Q: What does r²SCAN+rVV10 give for amorphous 65La₂O₃·35Al₂O₃ (remark: a learned potential made the glass)?
A: The lattice vibrational entropy at 300 K is 2.71 k_B per atom and the phonon zero-point energy is 63.1 meV per atom.

Q: What does r²SCAN+rVV10 give for amorphous Ge₅₀As₁₇Te₉Se₂₄ (remark: a learned potential made the glass)?
A: The lattice vibrational entropy at 300 K is 4.71 k_B per atom and the phonon zero-point energy is 27.1 meV per atom.

Q: What does r²SCAN+rVV10 give for amorphous 77.3TiO₂·14.7Ta₂O₅·8La₂O₃ (remark: a learned potential made the glass)?
A: The lattice vibrational entropy at 300 K is 2.26 k_B per atom and the phonon zero-point energy is 71.9 meV per atom.

Task: estimate the r²SCAN+rVV10 result for amorphous Al₀.₅₇Si₀.₄₃O₀.₇₀₃N₀.₆₇₅ (remark: a learned potential made the glass).
Answer: lattice vibrational entropy at 300 K 1.42 k_B per atom and phonon zero-point energy 100 meV per atom

Q: What does r²SCAN+rVV10 give for amorphous 85.7SnO₂·9.7Al₂O₃·4.6In₂O₃ (remark: a learned potential made the glass)?
A: The lattice vibrational entropy at 300 K is 2.25 k_B per atom and the phonon zero-point energy is 71.6 meV per atom.

Task: estimate the r²SCAN+rVV10 result for amorphous 60La₂O₃·40Ta₂O₅ (remark: a learned potential made the glass).
Answer: lattice vibrational entropy at 300 K 2.85 k_B per atom and phonon zero-point energy 60.2 meV per atom

Task: estimate the r2SCAN result for amorphous Fe59B32Hf9 (remark: a learned potential made the glass).
Answer: lattice vibrational entropy at 300 K 2.80 k_B per atom and phonon zero-point energy 55.9 meV per atom

Task: estimate the r²SCAN+rVV10 result for amorphous 57SnO₂·29SiO₂·14WO₃ (remark: a learned potential made the glass).
Answer: lattice vibrational entropy at 300 K 2.26 k_B per atom and phonon zero-point energy 79.7 meV per atom

Task: estimate the r2SCAN result for Fe₃₉Co₃₁Si₁₀B₂₀ glass (remark: a learned potential made the glass).
Answer: lattice vibrational entropy at 300 K 2.84 k_B per atom and phonon zero-point energy 52.1 meV per atom

Q: What does r²SCAN+rVV10 give for amorphous Ge₃₀As₆Te₆₄ (remark: a learned potential made the glass)?
A: The lattice vibrational entropy at 300 K is 5.60 k_B per atom and the phonon zero-point energy is 20.8 meV per atom.

Task: estimate the r²SCAN+rVV10 result for amorphous Zr₀.₇₆Si₀.₂₄O₁.₁₇₂N₀.₅₅₂ (remark: a learned potential made the glass).
Answer: lattice vibrational entropy at 300 K 2.07 k_B per atom and phonon zero-point energy 77.6 meV per atom

Q: What does r²SCAN+rVV10 give for amorphous 50.4La₂O₃·34.6MgO·15HfO₂ (remark: a learned potential made the glass)?
A: The lattice vibrational entropy at 300 K is 2.92 k_B per atom and the phonon zero-point energy is 54.0 meV per atom.